{"formula": "EuFeOSe", "sg": "P4/nmm, No. 129", "xc": "DFT-r2SCAN", "ΔE_hull [meV/atom]": 51, "atomisation energy per atom [eV atom⁻¹]": 4.89, "DOS at E_F [per eV per atom]": 0.90, "Sommerfeld parameter γ from the bare DOS at E_F [mJ/(mol K²)]": 8.48, "density [g/cm^3]": 7.06}